formula; space group; functional; result
copper gold germanide (Cu2Au6Ge); C2/m; r2SCAN; heat of formation 0.04 eV/atom
SrZrO3; P4/mbm; r2SCAN; E(VB) − E(VB−1) 0.00 eV